Calculated properties

formula & symmetry & case & experiment & theory & calculated band gap [eV] \\
\hline
BaLaPt2Zn2 & No. 164 & - & - & PBEsol & 0.0 \\
Re2S3Se & P-1 & sheet, 2 layers & - & r²SCAN+D3(BJ) & 1.3 \\
MgGeSiO5 & No. 15 & - & - & HSE06 & 5.6 \\
ZnSe (zinc monoselenide) & - & structure relaxed at the r²SCAN level & band gap = 2.6 eV (0 K) & r²SCANh & 2.5 \\
Eu3GeO5 & No. 36 & - & - & HSE06 & 1.5 \\
Cs3TaO4 & No. 198 & - & - & r²SCAN+rVV10 & 4.5 \\
NaPdF3 & Pnma & - & - & HSE06 & 3.8 \\
K3SiTe3 & No. 12 & - & - & r²SCAN+rVV10 & 2.2 \\